Crystal, Space group, Case, Functional, Remark, Result
ZrSi2, Fddd, -, r2SCAN, -, elastic stiffness C44 70.7 GPa; elastic stiffness C55 99.9 GPa; elastic stiffness C66 87.4 GPa
Fe7Co4Ga, P4/mmm, -, r2SCAN, -, largest atom-resolved magnetic moment 2.99 μB; magnetisation μ_0M 2.14 T; Fermi-level spin polarization magnitude 19 %; energy of the lowest non-ferromagnetic order relative to the ferromagnetic state 147 meV per magnetic atom
olivine-type Mg2SiS4, Pnma, "Mg vacancy, site 4c at 0.23 0.25 0.49", r²SCAN with HSE06 band edges, further charges may be stable, ε(2+/0) − E_v 0.62 eV; E_c − ε(2+/0) 3.41 eV; ε(-/2-) − E_v 1.39 eV; E_c − ε(-/2-) 2.64 eV
NbMoRhAl5, Pmm2, -, HSE06, doubtful: it includes the strain energy of another functional's geometry, formation energy from the elements -0.5 eV per atom